Formula; Space group; Theory; Mean interband ε2 from 800 to 2500 nm
Al6 La2 Ni1 Si4; R-3m; r2SCAN; 20